DFT results

At the r2SCAN level, Nb2Fe2BiSb (Pm) shows a first-neighbor distance r(Nb–Fe) of 2.50 Å, a first-neighbor distance r(Fe–Sb) of 2.55 Å and a first-neighbor distance r(Fe–Bi) of 2.59 Å. At the r2SCAN level, NaTlN (C2/m) shows a distance between nearest nitrogen atoms of 1.16 Å, a first-neighbor distance r(Na–N) of 2.52 Å and a distance between nearest thallium atoms of 3.24 Å.